First-principles data

amorphous ZnInGaO$_x$ (Zn:In:Ga = 49:35:16)
functional: r2SCAN+rVV10
remark: a learned potential made the glass
electronic dielectric constant: 4.36
static dielectric constant: 15.1

Mg$_3$Au$_4$ in No. 139
functional: DFT (r2SCAN)
mean Bader charge (Mg): 1.63 e
mean Bader charge (Au): -1.22 e

InGa$_4$BP$_6$ in No. 156
functional: r2SCANh
theoretical widest gap near the Fermi level: 0.951 eV
theoretical gap between filled and empty levels: 0.951 eV

BaGa2Te2Se2 in Cccm
functional: r2SCAN+rVV10
electron density of states mass: 0.34 m_e
effective density of conduction states at 300 K: 5.1e+18 per cm³
distance to the next conduction band: 1.30 eV
hole mass: 0.74 m_e
hole density of states mass: 1.6 m_e
effective density of valence states at 300 K: 5.3e+19 per cm³

Cs$_3$Pr$_2$PmSe$_6$ in No. 12
functional: r2SCAN+rVV10 shifted to the HSE06 gap
refractive index at long wavelengths: 2.29
electronic permittivity: 5.22
refractive index at 589 nm: 2.45
birefringence at long wavelengths: 0.093
birefringence at 589 nm: 0.133
Abbe number: 9.3

Co$_3$Ni in No. 187
functional: hybrid DFT (HSE06)
volume: 11 Å³/atom

ordered Cd$_{0.75}$Zn$_{0.25}$O in No. 65
functional: r2SCAN + SOC
remark: The undoped crystal's own electrons and holes change the coefficient by 10 μV/K or more up to 10¹⁹ per cm³ at 300 K, up to 10²⁰ at 600 K and up to 10²⁰ at 900 K, and the second set's often at heavier doping and lower temperature too. Those values, of which some even have their sign reversed, hang on the gap, and on giving electrons and holes the same relaxation time. r2SCAN usually makes a gap too narrow. HSE06 gives these bands a gap of 0.92 eV
undoped conductivity over relaxation time (300 K): 0.27 ×10¹⁸ per Ω m s
undoped conductivity over relaxation time (600 K): 1.9 ×10¹⁸ per Ω m s
undoped conductivity over relaxation time (900 K): 4.7 ×10¹⁸ per Ω m s

ordered Sn$_{0.5}$Ge$_{0.25}$Si$_{0.25}$ in No. 122, at T = 300 K
functional: DFT (r2SCAN)
lattice thermal conductivity: 58 W/(m K)
isotopically pure lattice thermal conductivity: 66 W/(m K)
lattice thermal conductivity in 100 nm grains: 8.8 W/(m K)
lattice thermal diffusivity: 42 mm²/s
isochoric heat capacity: 1.37 MJ/(m³ K)
heat capacity weighted anharmonic linewidth percent of frequency: 0.39

Cu$_2$CdIn$_2$Se$_5$ in No. 8
functional: r2SCAN+rVV10
shear modulus: 20.5 GPa
Young's modulus: 55.4 GPa
Poisson ratio: 0.35
density: 5.73 g/cm³
hydrostatic bulk modulus: 61.8 GPa
universal anisotropy index: 1.1

Ti2C in Fd-3m
functional: DFT (r2SCAN)
highest mode slope: 4.8 cm-1/GPa
highest mode Gruneisen parameter: 0.98
least Gruneisen parameter of modes from 50 cm-1: 0.62
bulk modulus: 148 GPa

LaRhPdGe$_2$ in No. 129
functional: DFT (r2SCAN)
elastic constant (C11): 190 GPa
elastic constant (C12): 75.9 GPa
elastic constant (C13): 114 GPa
elastic constant (C33): 177 GPa
elastic constant (C44): 48.4 GPa
elastic constant (C66): 10.2 GPa

Sr$_3$Ga$_3$N$_5$ in No. 2
functional: DFT (r2SCAN)
electron density of states mass: 0.23 m_e
effective density of conduction states at 300 K: 2.8e+18 per cm³
distance to the next conduction band: 1.60 eV
hole mass: 1.5 m_e
hole density of states mass: 2.2 m_e
effective density of valence states at 300 K: 8.4e+19 per cm³

NbPt$_6$In in No. 123
functional: DFT (r2SCAN)
mean Bader basin volume (Nb): 11.4 Å³
mean Bader basin volume (Pt): 17.1 Å³
mean Bader basin volume (In): 13.3 Å³

Fe$_3$Ni$_2$ in No. 71, (001)-oriented surface, Fe termination above Ni, Fe and Ni
functional: DFT (r2SCAN)
outer atoms move out from slab middle (Fe): -0.21 Å

Bi$_4$As$_2$S$_3$ in No. 164, electrons
functional: HSE06 + SOC
highest power factor over relaxation time (with a coefficient of at least 100 microvolt per K, 300 K): 2.3 ×10¹⁰ W/(m K² s)
highest power factor over relaxation time (with a coefficient of at least 100 microvolt per K, 600 K): 6.0 ×10¹⁰ W/(m K² s)

PdPaBr$_6$ in No. 12
functional: r2SCAN+rVV10
sizes of spin moments (with spin-orbit coupling, Pd): 0.56 μB

Rb2WBr2F4 in I4/mmm
functional: r2SCAN+U+rVV10
electron mass (in the ab plane): 20 m_e

SrTa$_2$Nb$_2$O$_6$ in No. 123
functional: DFT (r2SCAN)
interband ε2 (3 eV): 7.4
interband ε2 (5 eV): 4.2

amorphous Si42Al23Ba23Sr12 oxynitride with 44% N
functional: r2SCAN+rVV10
remark: a learned potential made the glass
electronic dielectric constant: 3.42
static dielectric constant: 11.9

UPb in No. 123
functional: optB88-vdW
net moment: 1.5 μB/atom

MoNi9Ga2 in P4/mmm
functional: DFT (r2SCAN)
permittivity at 633 nm (ε1): -8.9
permittivity at 633 nm (ε2): 33

LaScZn$_8$Ga$_4$ in No. 12
functional: r2SCAN+D3(BJ)-ATM
energy of formation: -0.3 eV/atom

Ba3Bi2 in P-3m1
functional: r2SCAN+rVV10
elastic constant (C11): 45.8 GPa
elastic constant (C12): 23.7 GPa
elastic constant (C13): 16.9 GPa
elastic constant (C33): 36.4 GPa
elastic constant (C44): 14.8 GPa
elastic constant (C14): -3.0 GPa

ordered In$_{0.125}$Al$_{0.875}$N in No. 8
functional: DFT (r2SCAN)
percent change of axes for 1 percent of volume (a): 0.35
percent change of axes for 1 percent of volume (b): 0.34
percent change of axes for 1 percent of volume (c): 0.34